First-principles data

With r2SCAN, we obtain for the NaPt3B (0001) surface (P6/mmm, No. 191) a vacuum work function of 3.97 eV.
With r2SCAN+rVV10, we obtain for Ba2Pt (R-3m, No. 166) (remark: metallic, and in good metals electrons carry most of the heat) a κe at 300 K (Wiedemann–Franz, r2SCAN) of 33 W/m-K, a ratio of bulk to shear moduli (K/G) of 2.37, a longitudinal acoustic velocity of 2.04 km/s, a vt of 1.06 km/s, an average sound velocity of 1.18 km/s, a Debye temperature TD of 100 K and a minimum phonon thermal conductivity of 0.18 W/m-K.
With r2SCAN, we obtain for CoRh5 (P4/mmm, No. 123) an E_f of 0.02 eV per atom.
Calculations on CsGaSnTe3 (Cmcm, No. 63) with r2SCAN+rVV10 yield a mean Bader atomic volume of cesium of 39.9 Å^3, a mean Bader atomic volume of gallium of 18.0 Å^3, a mean Bader atomic volume of tin of 24.2 Å^3 and a mean Bader atomic volume of tellurium of 46.0 Å^3.
Calculations on CsTlCoCl4 (P2_1/m, No. 11) with r2SCAN+U+rVV10 yield an electron effective mass along a direction 11° from the reciprocal axis c* of 37 m_e.
With LDA, we obtain for Ge8SiC7 (P3m1, No. 156) a DOS near EF (about ±0.4 eV) of 0.235 states/eV per atom.
With r2SCAN, we obtain for Sr2Pd3Al4Si (P-4m2, No. 115) a PDOS(EF) of strontium 4d orbitals per eV per atom of Sr of 0.58, a PDOS(EF) of palladium 4d orbitals per eV per atom of Pd of 0.21, a PDOS(EF) of aluminum 3p orbitals per eV per atom of Al of 0.59 and a PDOS(EF) of silicon 3p orbitals per eV per atom of Si of 0.19.
With r2SCAN, we obtain for Sc3ZrBi2 (P-4m2, No. 115) (remark: metallic, and in good metals electrons carry most of the heat) a ratio of bulk to shear moduli (K/G) of 2.07, a longitudinal acoustic velocity of 4.11 km/s, a vt of 2.23 km/s, an average sound velocity of 2.48 km/s, a Debye temperature TD of 255 K and a minimum phonon thermal conductivity of 0.56 W/m-K.
With r2SCAN+U+rVV10, we obtain for Cs2InTiCl6 (Immm, No. 71) a cesium electric field gradient (Vzz) of -0.68 ×10²¹ V/m², a quadrupole asymmetry parameter for cesium of 0.49, a modulus of the cesium nuclear quadrupole coupling e²Qq/h of 0.057 MHz, a highest NQR transition frequency for Cs of 0.012 MHz, an indium electric field gradient (Vzz) of -0.57 ×10²¹ V/m² and a quadrupole asymmetry parameter for indium of 0.15.
With HSEsol, we obtain for ZrSn2S5Se (P3m1) (on the lattice of TiSn2S5Se) a theoretical smallest direct gap of 1.950 eV.
Calculations on KCuFe(PO4)2 (P2_1/c, No. 14) with r2SCAN+U shifted to the HSE06 gap yield a RI at 589 nm (vibration direction 7° from a) of 1.70, a refractive index n along [010] at λ = 589 nm of 1.77 and a refractive index n for 589 nm light polarised almost normal to the a–b plane of 1.81.
Calculations on holes in the valence band of half-Heusler YPdSb (F-43m, No. 216) with HSE06 + spin-orbit coupling yield a (PF/τ)_max (600 K, abs(S) ≥ 100 μV/K) of 11 ×10¹⁰ W/(m K² s) and a (PF/τ)_max (900 K, abs(S) ≥ 100 μV/K) of 24 ×10¹⁰ W/(m K² s).
With r2SCAN, we obtain for Ta2RhGa3 (P63/mmc) an interband ε2 at 3 eV of 17 and an interband ε2 at 5 eV of 13.
Calculations on TaO2 (P21/c) with optB88-vdW (remark: doubtful: it includes the strain energy of another functional's geometry) yield an E_f of -2.97 eV per atom.
Calculations on C24H18NPS (P-1) (at 2 GPa) with rVV10 yield a theoretical bandgap of 2.55 eV.
Calculations on BaPb2O3 (C2/c, No. 15) (pressure: 2 GPa) with r2SCAN+D3(BJ) yield a theoretical bandgap of 2.05 eV.
Calculations on a neutral O vacancy defect (site 3 of 3) in βII-lithium manganese silicate (32-atom simulation cell) with HSE06 yield a theoretical widest band gap in the vicinity of the Fermi level of 3.933 eV, a theoretical occupied-unoccupied gap of 3.933 eV, a total magnetization of the cell of 20 μ_B and a maximum spin magnetic moment on a single atom of 4.310 μ_B.
Calculations on K2HgSnSe4 (I-42m) with r2SCAN+rVV10 yield a basal-plane hole effective mass of 1.1 m_e and a mh* along c of 1.5 m_e.
With r2SCAN, we obtain for LuNiGe2 (Cmcm, No. 63) a critical temperature Tc (Coulomb pseudopotential μ* = 0.10) of 1.5 K and a critical temperature Tc (Coulomb pseudopotential μ* = 0.16) of 0.47 K.
Calculations on HT-TiPtGe with r2SCAN yield a stiffness coefficient c11 of 257 GPa, a stiffness coefficient c12 of 137 GPa, a stiffness coefficient c13 of 125 GPa, a stiffness coefficient c22 of 273 GPa, a stiffness coefficient c23 of 151 GPa and a stiffness coefficient c33 of 334 GPa.
With r2SCAN, we obtain for Cd2ScNbO6 (P2_1/c, No. 14) an electron band mass of 0.46 m_e.
Calculations on a-SbSe (atomic ratio Sb:Se = 36:64) with r2SCAN+rVV10 (remark: a learned potential made the glass; this method failed its lab check; its conductivities tend to be low) yield an AF thermal conductivity at 300 K of 0.166 W/m-K and a thermal diffusivity at 300 K of 0.126 mm²/s.
Calculations on NiGe2 (C2/m) with HSE06 (remark: doubtful: it includes the strain energy of another functional's geometry) yield an E_f of -0.08 eV per atom.
Calculations on Pb5SeS4 (C2/m) with r2SCAN+rVV10 yield an E_f of -0.67 eV per atom.